Computed values

Task: estimate the r²SCAN with HSE06 band edges result for holmium incorporated on the indium sublattice in InGa3N4 [P3m1] (Δμ from equilibrium with the host's decomposition products).
Answer: formation energy with the Fermi level at midgap 0.93 eV

Q: What does r²SCAN+rVV10 give for Hf–Zr–Al–Nb–O glass (16.8 at.% Hf, 9 at.% Zr, 4.4 at.% Al, 3.4 at.% Nb and 66.5 at.% O) (remark: a learned potential made the glass; this method failed its lab check; its conductivities tend to be low)?
A: The AF thermal conductivity at room temperature is 0.866 W/m·K and the thermal diffusivity α at room temperature is 0.347 mm²/s.

Task: estimate the DFT (r2SCAN) result for Y2RuSn [P4/mmm].
Answer: maximum ρλ over the transport axes 21.4 ×10⁻¹⁶ Ω m²

Task: estimate the DFT (r2SCAN) result for CaPdAl3 [P2_1/m].
Answer: Pd–Al nearest-neighbor distance 2.47 Å and Ca–Pd nearest-neighbor distance 3.08 Å

Task: estimate the DFT (r2SCAN) result for Cu2AsS3 [Cc].
Answer: elastic modulus c44 9.4 GPa, elastic modulus c55 7.2 GPa, elastic modulus c66 32.4 GPa, elastic modulus c15 1.0 GPa, elastic modulus c25 -10.2 GPa and elastic modulus c35 -10.4 GPa

Task: estimate the DFT (r2SCAN) result for Sn-119 Mossbauer data on BaSrSn [Pnma].
Answer: δ(Sn) relative to CaSnO3 or SnO2 1.94 mm/s, Sn quadrupole splitting -0.17 mm/s, V_zz(Sn) 1.89 ×10²¹ V/m² and η_Q(Sn) 0.77

Task: estimate the DFT (r2SCAN) result for Cu2NiPS4 [I-4].
Answer: elastic modulus c11 120 GPa, elastic modulus c12 69.5 GPa, elastic modulus c13 71.8 GPa, elastic modulus c33 124 GPa, elastic modulus c44 38.9 GPa and elastic modulus c66 36.5 GPa

Task: estimate the DFT (PBEsol) result for NaFeSe2 [I-4m2] (remark: not the ground state).
Answer: mean density of states in a window of roughly ±0.2 eV centred on E_F 0.819 states/eV per atom, ⟨v_F⟩ 3.320 10⁵ m/s, spin polarization near the Fermi level -21.02 % and maximum site-projected spin moment 1.371 Bohr magnetons

Task: estimate the DFT (r2SCAN) result for a random substitutional alloy of Cu0.25Mg0.75O [Fm-3m].
Answer: V/N 9.4 Å³ per atom

Q: What does r²SCAN+rVV10 give for C4H12B10O4 [P-1]?
A: The m*_h (6° off [1−1−1]) is 1.5 m_e and the m*_h (4° off [11−1]) is 12 m_e.

Q: What does DFT (r2SCAN) give for SrLa8 [I4/mmm]?
A: The η_Q(Sr) is 0.00.

Q: What does DFT (r2SCAN) give for LaY2Rh [Pnma]?
A: The magnetisation μ_0M is 0.043 T and the spin polarization at E_F is 16 %.

Task: estimate the DFT (r2SCAN) result for Pd6Ag2BAs [R-3].
Answer: interband part of Im ε(ω) at a photon energy of 3 eV 12 and interband part of Im ε(ω) at a photon energy of 5 eV 6.2

Task: estimate the DFT (r2SCAN) result for La3AuO6 [P2/m].
Answer: average vibrational frequency of the lanthanum atoms 138 cm^-1, average vibrational frequency of the gold atoms 151 cm^-1 and average vibrational frequency of the oxygen atoms 376 cm^-1

Q: What does DFT (r2SCAN) give for Ta4FeSi [P4/mcc]?
A: The r2SCAN saturation magnetization μ_0M_s is 0.00 T.

Q: What does DFT (r2SCAN) give for hafnium monofluoride (HfF) [Fm-3m]?
A: The mass per unit volume is 11.40 g/cm³, the cohesive energy (E_coh) is 4.75 eV/atom and the density of states at the Fermi energy is 0.647 per eV per atom.

Task: estimate the r²SCAN+rVV10 result for sodium yttrium bromide (Na3YBr6) [P2_1/c].
Answer: Y–Br nearest-neighbor distance 2.77 Å and Na–Br nearest-neighbor distance 2.85 Å

Q: What does WC give for CdZn4O5(100) surface [I-4] (d_slab = 11.0 Å) (remark: doubtful: it includes the strain energy of another functional's geometry)?
A: The surface formation energy is 1.62 J m⁻².

Task: estimate the DFT (r2SCAN) result for Rb2TcF6 [P-3m1] (T/K = 300).
Answer: heat-carrier mean free path (median) 6.0 nm, v_median of heat-carrying phonons 1.7 km/s and thermal-conductivity-weighted median phonon lifetime 3.3 ps

Q: What does PBEsol+SOC give for Ge2Si [P-3m1]?
A: The theoretical E_g (direct) is 0.316 eV.

Q: What does PBE0 give for NaNCO [R3m]?
A: The theoretical band-gap energy is 6.69 eV.

Q: What does r²SCAN+rVV10 give for SiNOH glass (atomic ratio Si:N:O:H = 62:7:7:24, ρ = 2.322 g/cm³) (remark: a learned potential made the glass; this method failed its lab check; its conductivities tend to be low)?
A: The κ_AF(600 K) is 0.688 W/m·K.

Q: What does r²SCAN+rVV10 give for NiMnS4 [C2/m] (T/K = 300) (remark: metallic, and in good metals electrons carry most of the heat; the lattice part leaves out scattering by electrons, so may be too high)?
A: The phononic part of the thermal conductivity is 37 W/m·K, the monoisotopic lattice thermal conductivity is 38 W/m·K, the lattice thermal conductivity including grain-boundary scattering (100 nm grains) is 20 W/m·K, the lattice thermal diffusivity is 17 mm²/s, the isochoric volumetric heat capacity is 2.11 MJ/(m³ K) and the C_v-weighted anharmonic phonon linewidth as % of frequency is 0.38.

Task: estimate the r²SCAN+U+rVV10 result for CaMn3Br8 [R-3m].
Answer: average QTAIM charge of Ca 1.54 e, average QTAIM charge of Mn 1.35 e and average QTAIM charge of Br -0.70 e